{"compound": "LaPd5", "space_group": "F-43m", "method": "HSE", "unit cell volume (24 atoms) [Å³]": 433.9, "volume per atom [Å³]": 18.08}
{"compound": "Rb₂NiPt₂O₆", "space_group": "C2/m", "method": "r²SCAN+U", "unit cell volume [Å³]": 320.5, "number of formula units Z": 2}
{"compound": "Hf₄MnOs₂Ir", "space_group": "P4/mmm", "method": "r²SCAN", "cell volume [Å³]": 134.2, "number of formula units Z": 1}
{"compound": "Zr₂PtPdAl₂", "space_group": "P6̄m2", "method": "mBEEF", "unit cell volume [Å³]": 101.1, "number of formula units Z": 1}
{"compound": "HfBi₂", "space_group": "P4/nmm", "method": "GGA-PBEsol", "volume of the unit cell [Å³]": 157.9, "number of atoms in the cell": 6, "volume per atom [Å³]": 26.32}
{"compound": "YCuAu₂", "space_group": "P4/mmm", "method": "TM", "cell volume (4 atoms) [Å³]": 74.16}
{"compound": "LiMg₃VSi₃P₈", "space_group": "P4̄", "method": "r²SCAN", "volume of the unit cell [Å³]": 333.0, "number of formula units Z": 1, "volume per atom [Å³]": 20.81}
{"compound": "BaSrGa₄Te₈", "space_group": "C222", "method": "MACE-MPA-0 (machine-learned potential)", "unit cell volume [Å³]": 996.8, "number of formula units Z": 2}
{"compound": "ZrAg₃", "space_group": "P6₃/mmc", "method": "PET-MAD-S 1.6 (machine-learned potential)", "cell volume V [Å³]": 149.6, "number of formula units Z": 2}
{"compound": "wurtzite CdS", "method": "MACE-MPA-0 (machine-learned potential)", "unit-cell volume [Å³]": 105.3, "number of formula units Z": 2}
{"compound": "CsRb₂LuF₆", "space_group": "P2₁", "method": "r²SCAN", "cell volume V (20 atoms) [Å³]": 423.0, "volume per atom [Å³]": 21.15}
{"compound": "CdWS₄", "space_group": "I4₁/a", "method": "r²SCAN+SOC", "volume of the conventional unit cell (Z = 4) [Å³]": 650.1}
{"compound": "SrAcRh", "space_group": "Pmmn", "method": "rev-vdW-DF2", "conventional cell volume (Z = 2) [Å³]": 212.9}
{"compound": "InBiTe₂", "space_group": "R3m", "method": "GGA-PBEsol", "unit-cell volume (hexagonal axes) [Å³]": 397.5, "number of atoms in the cell": 12}
{"compound": "Ag₂CdSiS₃Te", "space_group": "P1", "method": "PET-OMat-S (machine-learned potential)", "unit cell volume [Å³]": 200.3, "number of formula units Z": 1}
{"compound": "AlIn₃Sn₂S₂", "space_group": "C2", "method": "MACE-MPA-0 (machine-learned potential)", "unit cell volume [Å³]": 476.8, "number of formula units Z": 2}
{"compound": "Sc₂In₂AlN₅", "space_group": "R3̄m", "method": "GGA-PBEsol", "unit cell volume (hexagonal axes) [Å³]": 335.2, "number of formula units Z": 3, "volume per atom [Å³]": 11.17}
{"compound": "K₂HfTeO₆", "space_group": "Fm3̄m", "method": "GGA-PBEsol", "conventional cell volume [Å³]": 513.6, "number of formula units Z": 4, "volume per atom [Å³]": 12.84}
{"compound": "Na₂PbOTe", "space_group": "P4/mmm", "method": "vdW-DF2", "unit cell volume (5 atoms) [Å³]": 120.5}
{"compound": "Cu₄As", "space_group": "I4/m", "method": "PET-OMat-S (machine-learned potential)", "conventional cell volume (Z = 2) [Å³]": 128.6}
{"compound": "BaSrSbCl", "space_group": "Pnma", "method": "r²SCAN", "conventional cell volume [Å³]": 582.2, "number of atoms in the cell": 16}
{"compound": "GaBi", "space_group": "Pm3̄m", "method": "GGA-PBE", "volume of the unit cell [Å³]": 53.84, "number of formula units Z": 1, "volume per atom [Å³]": 26.92}
{"compound": "Au₂In₃Sb", "space_group": "P4̄m2", "method": "DFT-LDA", "unit-cell volume [Å³]": 140.3, "number of atoms in the cell": 6}
{"compound": "CaAu3SnGe", "space_group": "P-6m2", "method": "HSE", "unit cell volume [Å³]": 132.7, "number of formula units Z": 1}